Computed values

Hf-W-Co compound Hf5WCo4 (P4/mmm) by hybrid DFT (HSE06) -> average DOS within approximately ±0.2 eV of the Fermi level 0.443 states/eV per atom, spin polarization ratio near the Fermi energy 31.90 %, largest single-site spin moment (m_max) 1.684 μ_B
LaScP2O2N4 (C2/c) by hybrid DFT (HSE06) -> enthalpy of formation -1.75 eV/atom
sodium gallium telluride (NaGaTe2) (I-42d) by HSE06+D3 -> cell volume per atom 31.0 Å³ per atom
lutetium indium bismuth telluride (LuIn2BiTe4) (P2/m) by vdW-DF-cx -> bulk modulus K 37 GPa
(010)-oriented AgAlTeS surface (Cc) by r²SCAN+rVV10 -> surface energy γ 0.48 J/m^2
arsenic dioxide (Pnma) by r²SCAN+rVV10 -> bulk layer spacing d 4.23 Å, minimum interlayer atom–atom distance 2.87 Å
La-Au-Ga-Sn compound LaAu5Ga2Sn (P4/mmm) by DFT (r2SCAN) -> n(La 5d) per atom summed over filled states 2.1, occupied La 5d band center relative to the Fermi level -2.76 eV, n(La 4f) per atom summed over filled states 0.2, occupied La 4f band center relative to the Fermi level -2.21 eV, n(Au 5d) per atom summed over filled states 9.6, occupied Au 5d band center relative to the Fermi level -4.79 eV
BaPt2Sb2 (P21/m) by DFT (r2SCAN) -> electronic DOS at the Fermi energy 0.54 per eV per atom
lithium silver bismuth bromide (Li2AgBiBr6) (C2) by r²SCAN+rVV10 shifted to the HSE06 gap -> RI at 589 nm (23° from the c axis) 2.20, real part of the refractive index at 589 nm with the electric field 42° off the a axis 2.30, refractive index along the b axis at 589 nm 2.32
Hf-Nb-Mo compound HfNbMo4 (Cmmm) by DFT (r2SCAN) -> density of states at the Fermi level with spin-orbit coupling 0.48 per eV per atom
strontium manganese nitride (Sr6MnN5) (P63/mcm) by DFT (r2SCAN) -> ΔE_hull 11 meV atom⁻¹, cohesive energy 3.97 eV/atom, ρ 4.37 g/cm³
La-Ag-Al-In compound LaAg2AlIn (I4mm), superlattice, 1/1 stacking by DFT (r2SCAN) -> cell volume per atom 23.0 Å³ per atom